{"formula": "Al0.125Ga0.875N/Al0.5625Ga0.4375N on GaN(10−10)", "xc": "HSE06 + SOC", "conduction band discontinuity ΔEc (positive if higher in Al0.5625Ga0.4375N) [eV]": 0.433, "computed Eg(Al0.125Ga0.875N) [eV]": 3.418, "computed Eg(Al0.5625Ga0.4375N) [eV]": 4.117}
{"formula": "AlSb/InPSb (Sb content 50%) heterojunction grown on AlSb(001)", "xc": "HSE06 + SOC", "conduction band discontinuity ΔEc (positive if higher in InP0.5Sb0.5) [eV]": -0.967, "valence band discontinuity ΔEv (positive if higher in AlSb) [eV]": -0.0944, "computed Eg(AlSb) [eV]": 1.54, "computed Eg(InP0.5Sb0.5) [eV]": 0.482}
{"formula": "Hg0.375Cd0.625Se0.5625Te0.4375/Zn0.4375Cd0.0625Mg0.5Te heterojunction grown on CdTe(001)", "xc": "HSE06 + SOC", "conduction band discontinuity ΔEc (positive if higher in Zn0.4375Cd0.0625Mg0.5Te) [eV]": 1.456, "valence band discontinuity ΔEv (positive if higher in Hg0.375Cd0.625Se0.5625Te0.4375) [eV]": 0.243, "computed Eg(Hg0.375Cd0.625Se0.5625Te0.4375) [eV]": 0.416, "computed Eg(Zn0.4375Cd0.0625Mg0.5Te) [eV]": 2.115}
{"formula": "KNbO3/K0.5Ag0.5NbO3 heterojunction grown on K0.5Ag0.5NbO3(001)", "xc": "a dielectric-dependent hybrid + SOC", "remark": "this method failed a lab check: barrier for electrons", "conduction band discontinuity ΔEc (positive if higher in K0.5Ag0.5NbO3) [eV]": 0.075}
{"formula": "AlAs0.0625P0.6875Sb0.25/Ge heterojunction grown on Si0.0625Ge0.9375(110)", "xc": "HSE06 + SOC", "remark": "this method failed a lab check: barrier for electrons", "conduction band discontinuity ΔEc (positive if higher in Ge) [eV]": 0.237}
{"formula": "AlAs0.9375P0.0625/In0.125Al0.875As on GaAs(001)", "xc": "HSE06 + SOC", "conduction band discontinuity ΔEc (positive if higher in In0.125Al0.875As) [eV]": 0.048, "valence band discontinuity ΔEv (positive if higher in AlAs0.9375P0.0625) [eV]": -0.166, "computed Eg(AlAs0.9375P0.0625) [eV]": 1.987, "computed Eg(In0.125Al0.875As) [eV]": 1.869}
{"formula": "GaP0.375Sb0.625/InP on GaP0.375Sb0.625(110)", "xc": "HSE06 + SOC", "conduction band discontinuity ΔEc (positive if higher in InP) [eV]": -0.412, "computed Eg(InP) [eV]": 1.40}
{"formula": "CdSSe (Se content 68.75%)/Cd0.375Mg0.625S0.125Se0.875 heterojunction grown on InP(001)", "xc": "HSE06 + SOC", "conduction band discontinuity ΔEc (positive if higher in Cd0.375Mg0.625S0.125Se0.875) [eV]": 0.737, "valence band discontinuity ΔEv (positive if higher in CdS0.3125Se0.6875) [eV]": 0.385, "computed Eg(CdS0.3125Se0.6875) [eV]": 1.501, "computed Eg(Cd0.375Mg0.625S0.125Se0.875) [eV]": 2.622}
{"formula": "In0.625Al0.375As0.4375Sb0.5625/In0.8125Ga0.1875As on GaSb(001)", "xc": "HSE06 + SOC", "conduction band discontinuity ΔEc (positive if higher in In0.8125Ga0.1875As) [eV]": -0.746, "valence band discontinuity ΔEv (positive if higher in In0.625Al0.375As0.4375Sb0.5625) [eV]": 0.230, "computed Eg(In0.625Al0.375As0.4375Sb0.5625) [eV]": 0.737, "computed Eg(In0.8125Ga0.1875As) [eV]": 0.221}
{"formula": "In0.5625Al0.4375As0.75Sb0.25/GaSb on InAs(001)", "xc": "HSE06 + SOC", "conduction band discontinuity ΔEc (positive if higher in GaSb) [eV]": 0.344, "valence band discontinuity ΔEv (positive if higher in In0.5625Al0.4375As0.75Sb0.25) [eV]": -0.587, "computed Eg(In0.5625Al0.4375As0.75Sb0.25) [eV]": 0.853, "computed Eg(GaSb) [eV]": 0.610}
{"formula": "AlGaN (Al content 6.25%)/AlGaN (Al content 87.5%) heterojunction grown on GaN(0001)", "xc": "HSE06 + SOC", "conduction band discontinuity ΔEc (positive if higher in Al0.875Ga0.125N) [eV]": 1.042, "computed Eg(Al0.0625Ga0.9375N) [eV]": 3.346, "computed Eg(Al0.875Ga0.125N) [eV]": 4.799}
{"formula": "AlGaSb (Al content 43.75%)/GaSb heterojunction grown on GaSb(001)", "xc": "HSE06 + SOC", "conduction band discontinuity ΔEc (positive if higher in GaSb) [eV]": -0.340, "valence band discontinuity ΔEv (positive if higher in Al0.4375Ga0.5625Sb) [eV]": -0.190, "computed Eg(Al0.4375Ga0.5625Sb) [eV]": 1.120, "computed Eg(GaSb) [eV]": 0.589}
{"formula": "InP/In0.4375Ga0.5625As0.75P0.25 on InP(110)", "xc": "HSE06 + SOC", "conduction band discontinuity ΔEc (positive if higher in In0.4375Ga0.5625As0.75P0.25) [eV]": -0.238, "valence band discontinuity ΔEv (positive if higher in InP) [eV]": -0.407, "computed Eg(InP) [eV]": 1.384, "computed Eg(In0.4375Ga0.5625As0.75P0.25) [eV]": 0.739}
{"formula": "InGaAs (In content 81.25%)/InGaP (In content 75%) heterojunction grown on InP(001)", "xc": "HSE06 + SOC", "conduction band discontinuity ΔEc (positive if higher in In0.75Ga0.25P) [eV]": 0.474, "valence band discontinuity ΔEv (positive if higher in In0.8125Ga0.1875As) [eV]": 0.442, "computed Eg(In0.8125Ga0.1875As) [eV]": 0.421, "computed Eg(In0.75Ga0.25P) [eV]": 1.34}
{"formula": "PbHf0.5Ge0.5O3/NaSbO3 heterojunction grown on LSAT(001)", "xc": "a dielectric-dependent hybrid + SOC", "remark": "this method failed a lab check: barrier for electrons", "conduction band discontinuity ΔEc (positive if higher in NaSbO3) [eV]": -1.29}
{"formula": "InGaN (In content 12.5%)/AlGaN (Al content 43.75%) heterojunction grown on GaN(10−10)", "xc": "HSE06 + SOC", "conduction band discontinuity ΔEc (positive if higher in Al0.4375Ga0.5625N) [eV]": 0.727, "computed Eg(In0.125Ga0.875N) [eV]": 2.77, "computed Eg(Al0.4375Ga0.5625N) [eV]": 3.91}
{"formula": "InGaAs (In content 12.5%)/Al0.8125Ga0.1875As0.5P0.5 heterojunction grown on GaAs(001)", "xc": "HSE06 + SOC", "conduction band discontinuity ΔEc (positive if higher in Al0.8125Ga0.1875As0.5P0.5) [eV]": 0.127, "valence band discontinuity ΔEv (positive if higher in In0.125Ga0.875As) [eV]": 0.691, "computed Eg(In0.125Ga0.875As) [eV]": 1.09, "computed Eg(Al0.8125Ga0.1875As0.5P0.5) [eV]": 1.91}
{"formula": "BaTiO3/SrSn0.5Ti0.5O3 heterojunction grown on SrSn0.5Ti0.5O3(001)", "xc": "a dielectric-dependent hybrid + SOC", "remark": "this method failed a lab check: barrier for electrons", "conduction band discontinuity ΔEc (positive if higher in SrSn0.5Ti0.5O3) [eV]": 1.445}
{"formula": "CdSe/ZnCdSe (Zn content 6.25%) heterojunction grown on Zn0.125Cd0.875Se(001)", "xc": "HSE06 + SOC", "conduction band discontinuity ΔEc (positive if higher in Zn0.0625Cd0.9375Se) [eV]": 0.0286, "valence band discontinuity ΔEv (positive if higher in CdSe) [eV]": 0.00527, "computed Eg(CdSe) [eV]": 1.37, "computed Eg(Zn0.0625Cd0.9375Se) [eV]": 1.41}
{"formula": "Al0.25Ga0.75As/In0.25Al0.75As0.4375P0.5625 on In0.125Al0.875As(001)", "xc": "HSE06 + SOC", "conduction band discontinuity ΔEc (positive if higher in In0.25Al0.75As0.4375P0.5625) [eV]": -0.0537, "valence band discontinuity ΔEv (positive if higher in Al0.25Ga0.75As) [eV]": 0.503, "computed Eg(Al0.25Ga0.75As) [eV]": 1.47, "computed Eg(In0.25Al0.75As0.4375P0.5625) [eV]": 1.92}
{"formula": "Ge/SiGe (Ge content 15.625%) heterojunction grown on Ge0.96875Sn0.03125(001)", "xc": "HSE06 + SOC", "conduction band discontinuity ΔEc (positive if higher in Si0.84375Ge0.15625) [eV]": -0.661, "valence band discontinuity ΔEv (positive if higher in Ge) [eV]": 0.419, "computed Eg(Ge) [eV]": 0.665, "computed Eg(Si0.84375Ge0.15625) [eV]": 0.423}
{"formula": "AgTaO3/NaNb0.75Sb0.25O3 heterojunction grown on NaNb0.75Sb0.25O3(001)", "xc": "a dielectric-dependent hybrid + SOC", "remark": "this method failed a lab check: barrier for electrons", "conduction band discontinuity ΔEc (positive if higher in NaNb0.75Sb0.25O3) [eV]": -0.323}
{"formula": "Al0.4375Ga0.5625As0.4375P0.5625/In0.125Al0.625Ga0.25As0.125P0.875 heterojunction grown on GaAs(110)", "xc": "HSE06 + SOC", "conduction band discontinuity ΔEc (positive if higher in In0.125Al0.625Ga0.25As0.125P0.875) [eV]": -0.175, "valence band discontinuity ΔEv (positive if higher in Al0.4375Ga0.5625As0.4375P0.5625) [eV]": 0.252, "computed Eg(Al0.4375Ga0.5625As0.4375P0.5625) [eV]": 1.958, "computed Eg(In0.125Al0.625Ga0.25As0.125P0.875) [eV]": 2.035}
{"formula": "MgSe/HgZnSe (Hg content 56.25%) heterojunction grown on InP(001)", "xc": "HSE06 + SOC", "conduction band discontinuity ΔEc (positive if higher in Hg0.5625Zn0.4375Se) [eV]": -1.657, "valence band discontinuity ΔEv (positive if higher in MgSe) [eV]": -1.177, "computed Eg(MgSe) [eV]": 3.524, "computed Eg(Hg0.5625Zn0.4375Se) [eV]": 0.690}
{"formula": "CaTiO3/YAlO3 on YAlO3(001)", "xc": "a dielectric-dependent hybrid + SOC", "remark": "this method failed a lab check: barrier for electrons", "conduction band discontinuity ΔEc (positive if higher in YAlO3) [eV]": 3.684}
{"formula": "Al0.6875Ga0.3125As0.4375Sb0.5625/In0.25Al0.75As on InP(001)", "xc": "HSE06 + SOC", "conduction band discontinuity ΔEc (positive if higher in In0.25Al0.75As) [eV]": -0.249, "valence band discontinuity ΔEv (positive if higher in Al0.6875Ga0.3125As0.4375Sb0.5625) [eV]": 0.519, "computed Eg(Al0.6875Ga0.3125As0.4375Sb0.5625) [eV]": 1.483, "computed Eg(In0.25Al0.75As) [eV]": 1.753}
{"formula": "ZnSeTe (Te content 62.5%)/Hg0.3125Cd0.5625Mg0.125S heterojunction grown on InP(001)", "xc": "HSE06 + SOC", "conduction band discontinuity ΔEc (positive if higher in Hg0.3125Cd0.5625Mg0.125S) [eV]": -1.170, "valence band discontinuity ΔEv (positive if higher in ZnSe0.375Te0.625) [eV]": 0.979, "computed Eg(ZnSe0.375Te0.625) [eV]": 1.857, "computed Eg(Hg0.3125Cd0.5625Mg0.125S) [eV]": 1.665}
{"formula": "AlAsP (P content 6.25%)/AlGaAs (Al content 75%) heterojunction grown on GaAs(001)", "xc": "HSE06 + SOC", "conduction band discontinuity ΔEc (positive if higher in Al0.75Ga0.25As) [eV]": 0.157, "valence band discontinuity ΔEv (positive if higher in AlAs0.9375P0.0625) [eV]": -0.183, "computed Eg(AlAs0.9375P0.0625) [eV]": 1.987, "computed Eg(Al0.75Ga0.25As) [eV]": 1.961}
{"formula": "AgNbO3/Ca0.5Pb0.5SnO3 heterojunction grown on SrTiO3(001)", "xc": "a dielectric-dependent hybrid + SOC", "remark": "this method failed a lab check: barrier for electrons", "conduction band discontinuity ΔEc (positive if higher in Ca0.5Pb0.5SnO3) [eV]": 1.40}
{"formula": "Si0.6875Ge0.25Sn0.0625/SiSn (Sn content 9.375%) heterojunction grown on Si0.5Ge0.5(110)", "xc": "HSE06 + SOC", "conduction band discontinuity ΔEc (positive if higher in Si0.90625Sn0.09375) [eV]": -0.118, "valence band discontinuity ΔEv (positive if higher in Si0.6875Ge0.25Sn0.0625) [eV]": 0.0803, "computed Eg(Si0.6875Ge0.25Sn0.0625) [eV]": 0.901, "computed Eg(Si0.90625Sn0.09375) [eV]": 0.863}
{"formula": "BiAl0.75Y0.25O3/LaScO3 on KNb0.5Sb0.5O3(001)", "xc": "a dielectric-dependent hybrid + SOC", "remark": "this method failed a lab check: barrier for electrons", "conduction band discontinuity ΔEc (positive if higher in LaScO3) [eV]": 2.277}
{"formula": "Hg0.0625Zn0.5Cd0.4375Se/MgS0.5Se0.5 on GaAs(110)", "xc": "HSE06 + SOC", "conduction band discontinuity ΔEc (positive if higher in MgS0.5Se0.5) [eV]": 1.112, "valence band discontinuity ΔEv (positive if higher in Hg0.0625Zn0.5Cd0.4375Se) [eV]": 1.205, "computed Eg(Hg0.0625Zn0.5Cd0.4375Se) [eV]": 1.526, "computed Eg(MgS0.5Se0.5) [eV]": 3.843}